Calculated properties

formula & space group & functional & unit cell volume [Å³] & number of formula units Z & volume per atom [Å³] \\
\hline
Ba4Ga6Al8SiGe & I-42m & PBEsol & 878.6 & 2 & 21.97 \\